First-principles data

We ran DFT-r2SCAN on IrTi₂ (space group I4/mmm, no. 139) (remark: metallic, and in good metals electrons carry most of the heat) and found that its carrier thermal conductivity at 300 K according to the Wiedemann–Franz law is 78 W m⁻¹ K⁻¹, its ratio of bulk to shear moduli (K/G) is 1.81, its longitudinal sound velocity is 5.68 km s⁻¹, its shear sound velocity is 3.20 km s⁻¹, its mean sound speed is 3.56 km s⁻¹, its Debye temperature is 427 K and its minimum phonon thermal conductivity is 1.1 W m⁻¹ K⁻¹.
When Ir₃Ru (space group I4/mmm, no. 139) is calculated with DFT-r2SCAN, the ε2 at 3 eV excluding the intraband (Drude) term is 21 and the ε2 at 5 eV excluding the intraband (Drude) term is 6.2.
We ran DFT-r2SCAN on Sn₄In₂NiSr₂ (space group I4/mmm, no. 139) and found that its Sn 5s orbital occupancy per atom is 1.6, its barycentre of the filled part of the Sn 5s band referenced to the Fermi energy is -7.16 eV, its Sn 5p orbital occupancy per atom is 2.8 and its barycentre of the filled part of the Sn 5p band referenced to the Fermi energy is -2.75 eV.
When HfGe2Se2 (space group P4/nmm) is calculated with r2SCAN+rVV10, the magnetization M is 0.0 Bohr magnetons per atom.